First-principles data

- Ca3Mn2CoRu3P6 (space group F222): PBEsol+DMFT linear specific heat coefficient γ 23.13 mJ/(mol K²)
- RbLiNpCl6 (rubidium lithium neptunium chloride) (space group P-31c): r2SCAN+rVV10 isochoric heat capacity C_V at T = 50 K 96.3 J/(mol K), isochoric heat capacity C_V at T = 100 K 155.7 J/(mol K), isochoric heat capacity C_V at T = 200 K 200.7 J/(mol K), isochoric heat capacity C_V at T = 298 K 212.4 J/(mol K), isochoric heat capacity C_V at T = 600 K 221.4 J/(mol K), isochoric heat capacity C_V at T = 1000 K 223.2 J/(mol K)
- YPt2B2C (space group I4/mmm): r2SCAN meta-GGA convex hull distance ΔE_hull 62 meV per atom, cohesive energy (E_coh) 6.61 eV/atom, electronic DOS g(E_F) 0.37 per eV per atom, unrenormalized Sommerfeld coefficient γ_0 5.28 mJ/(mol K²), density 11.05 g/cm³, ΔE_f with SOC -0.688 eV/atom
- Sr2CaTeO6 (space group R-3): r2SCAN meta-GGA vibrational contribution to the entropy at 50 K 23 J/(mol K), vibrational contribution to the entropy at 100 K 70 J/(mol K), vibrational contribution to the entropy at 200 K 160 J/(mol K), vibrational contribution to the entropy at 298 K 232 J/(mol K), vibrational contribution to the entropy at 600 K 384 J/(mol K), vibrational contribution to the entropy at 1000 K 506 J/(mol K)
- Rb2Pt(CN)4 (space group Imma): r2SCAN meta-GGA isochoric heat capacity C_V at T = 50 K 85 J/(mol K), isochoric heat capacity C_V at T = 100 K 129 J/(mol K), isochoric heat capacity C_V at T = 200 K 182 J/(mol K), isochoric heat capacity C_V at T = 298 K 208 J/(mol K), isochoric heat capacity C_V at T = 600 K 236 J/(mol K), isochoric heat capacity C_V at T = 1000 K 253 J/(mol K)
- Ti6Sn2P (titanium tin phosphide) (space group P-62m): r2SCAN meta-GGA convex hull distance ΔE_hull 0.0 meV per atom, cohesive energy (E_coh) 4.89 eV/atom, electronic DOS g(E_F) 0.66 per eV per atom, unrenormalized Sommerfeld coefficient γ_0 14.04 mJ/(mol K²), density 5.87 g/cm³, ΔE_f with SOC -0.671 eV/atom
- YNiAl4Ge2 (yttrium nickel aluminum germanide) (space group R-3m): r2SCAN meta-GGA vibrational contribution to the entropy at 50 K 12.0 J/(mol K), vibrational contribution to the entropy at 100 K 55.2 J/(mol K), vibrational contribution to the entropy at 200 K 146.4 J/(mol K), vibrational contribution to the entropy at 298 K 214.4 J/(mol K), vibrational contribution to the entropy at 600 K 346.4 J/(mol K), vibrational contribution to the entropy at 1000 K 447.2 J/(mol K)
- intermetallic Sc12HfIn3 (space group P4/mmm): r2SCAN meta-GGA convex hull distance ΔE_hull 44 meV per atom, cohesive energy (E_coh) 4.11 eV/atom, electronic DOS g(E_F) 0.71 per eV per atom, unrenormalized Sommerfeld coefficient γ_0 26.7 mJ/(mol K²), density 4.71 g/cm³, ΔE_f with SOC -0.246 eV/atom
- Ce4Y11S22 (cerium yttrium sulfide) (space group C2/m): r2SCAN meta-GGA convex hull distance ΔE_hull 0.0 meV per atom, cohesive energy (E_coh) 5.84 eV/atom, electronic DOS g(E_F) 0.11 per eV per atom, unrenormalized Sommerfeld coefficient γ_0 9.2 mJ/(mol K²), density 4.17 g/cm³
- Ni5ZnSb (nickel zinc antimonide) (space group P4/mmm): r2SCAN meta-GGA convex hull distance ΔE_hull 69 meV per atom, cohesive energy (E_coh) 3.97 eV/atom, electronic DOS g(E_F) 0.62 per eV per atom, unrenormalized Sommerfeld coefficient γ_0 10.22 mJ/(mol K²), density 8.84 g/cm³, ΔE_f with SOC -0.075 eV/atom
- intermetallic Ba2Zn3Ga4Sn (space group P-4m2): r2SCAN meta-GGA convex hull distance ΔE_hull 64 meV per atom, cohesive energy (E_coh) 2.72 eV/atom, electronic DOS g(E_F) 0.38 per eV per atom, unrenormalized Sommerfeld coefficient γ_0 8.9 mJ/(mol K²), density 6.30 g/cm³, ΔE_f with SOC -0.406 eV/atom
- Bi4VTe7 (bismuth vanadium telluride) (space group P-3m1): r2SCAN+rVV10 vibrational contribution to the entropy at 50 K 121 J/(mol K), vibrational contribution to the entropy at 100 K 274 J/(mol K), vibrational contribution to the entropy at 200 K 464 J/(mol K), vibrational contribution to the entropy at 298 K 580 J/(mol K), vibrational contribution to the entropy at 600 K 787 J/(mol K), vibrational contribution to the entropy at 1000 K 940 J/(mol K)